First-principles data

With PET-OMat-S (machine-learned potential), we obtain for GST-124 (space group R-3m, No. 166) a volume of the unit cell (hexagonal axes, 21 atoms) of 629.9 Å³ and a volume per atom of 29.99 Å³.
Calculations on TiSn3O8 (space group Immm, No. 71) with r2SCAN meta-GGA yield a volume of the unit cell (Z = 2) of 280.6 Å³.
Calculations on CrAsSe3 (space group Pnma, No. 62) with r2SCAN+rVV10 yield a unit cell volume (20 atoms) of 450.2 Å³ and a volume per atom of 22.51 Å³.
Calculations on MnFe3Co2Ni2 (space group C222, No. 21) with r2SCAN meta-GGA (remark: doubtful: it relaxed to a cell whose proportions differ from the given one's by over 8%) yield a volume of the conventional unit cell of 186.0 Å³ and a number of atoms in the cell of 16.
With r2SCAN meta-GGA, we obtain for SrAgZn3 (space group Cmcm) a unit-cell volume of 417.6 Å³ and a number of formula units Z of 4.
With PET-OMat-S (machine-learned potential), we obtain for FePtPdNi (space group Pmmm) a unit cell volume (Z = 1) of 54.36 Å³.
With PW91, we obtain for cubic lead zirconium oxide a volume of the unit cell (5 atoms) of 72.59 Å³.
With r2SCAN+rVV10, we obtain for vacancy-ordered double perovskite cesium hexabromozirconate a unit cell volume of 1255 Å³, a number of formula units Z of 4 and a volume per atom of 34.85 Å³.
With r2SCAN meta-GGA, we obtain for cuprous selenide (space group C2/c, No. 15) a unit-cell volume (12 atoms) of 218.6 Å³ and a volume per atom of 18.22 Å³.
With MACE-MPA-0 (machine-learned potential), we obtain for HfGe3Si2N8 (space group Pm, No. 6) a unit-cell volume (Z = 1) of 176.6 Å³.
With r2SCAN meta-GGA, we obtain for Ba2LuO5 (space group P-1, No. 2) a unit cell volume (Z = 4) of 545.3 Å³.
With r2SCAN meta-GGA, we obtain for AgPS3 (space group Immm, No. 71) a unit cell volume (20 atoms) of 489.3 Å³.
With MACE-MPA-0 (machine-learned potential), we obtain for Co2FeNi6 (space group P-1) a cell volume of 99.54 Å³, a number of formula units Z of 1 and a volume per atom of 11.06 Å³.
Calculations on MoTe16Se7O56 (space group Cm, No. 8) with HSE06+D3 yield a conventional cell volume of 2411 Å³, a number of atoms in the cell of 160 and a volume per atom of 15.07 Å³.
With DFT (PBEsol), we obtain for CoPt2Ni2 (space group Imm2, No. 44) a volume of the unit cell of 124.8 Å³ and a number of atoms in the cell of 10.
Calculations on PdPt5Ge3 (space group Amm2, No. 38) with PET-OMat-S (machine-learned potential) yield a conventional cell volume of 284.3 Å³ and a number of formula units Z of 2.
With MACE-MPA-0 (machine-learned potential), we obtain for Mn5Al6 (space group Immm, No. 71) a unit cell volume of 308.3 Å³ and a number of formula units Z of 2.
With r2SCAN meta-GGA, we obtain for TaPt2 (space group Cmcm, No. 63) a cell volume V (12 atoms) of 193.4 Å³.
Calculations on ZnGeAsP (space group Cc, No. 9) with r2SCAN meta-GGA yield a unit-cell volume of 338.7 Å³ and a number of formula units Z of 4.
Calculations on Ba2ZrTiO6 (space group P4mm, No. 99) with DFT (PBEsol) yield a volume of the unit cell of 138.1 Å³, a number of formula units Z of 1 and a volume per atom of 13.81 Å³.
Calculations on MgHfCu2Ga2 (space group P-3m1) with r2SCAN+D3(BJ)-ATM+SOC yield a cell volume V (Z = 1) of 94.16 Å³.
Calculations on ordered CoZnSn0.5Si0.5 (space group Amm2, No. 38) with DFT (PBEsol) yield a cell volume V of 179.4 Å³ and a number of atoms in the cell of 12.
With PBE+U, we obtain for Ca4VCr2O10 (space group Cm, No. 8) a unit cell volume of 401.2 Å³, a number of atoms in the cell of 34 and a volume per atom of 11.80 Å³.
Calculations on AcMnO4 (space group I41/amd) with r2SCAN+U yield a cell volume V of 384.5 Å³ and a number of formula units Z of 4.